## skippenite (Bi2Se2Te) (R-3m)
optB86b-vdW results
unit cell volume (hexagonal axes): 459.9 Å³
number of atoms in the cell: 15
volume per atom: 30.66 Å³

## Sn2GeSi5C4 (Pm)
r2SCAN meta-GGA results
unit cell volume: 180.2 Å³
number of atoms in the cell: 12
volume per atom: 15.02 Å³

## monoclinic Zr₂NiS₄ (No. 8)
AM05+U results
unit cell volume (Z = 2): 257.1 Å³

## cubic CaCu₄Au₃O₁₂ (No. 204)
r2SCAN meta-GGA results
unit cell volume: 413.2 Å³
number of atoms in the cell: 40
volume per atom: 10.33 Å³

## monoclinic Co₂SbAsS₂ (No. 4)
PET-OMat-S (machine-learned potential) results
unit cell volume (Z = 2): 187.1 Å³

## cubic TiAl₁₂ (No. 204)
PET-OMat-S (machine-learned potential) results
unit cell volume: 445.5 Å³
number of atoms in the cell: 26

## monoclinic CsBr₂ (No. 12)
DFT (PBEsol) results
unit cell volume: 515.8 Å³
number of atoms in the cell: 12

## trigonal CuGaO₂ (No. 156)
SevenNet-0 (machine-learned potential) results
unit cell volume: 49.23 Å³
number of formula units Z: 1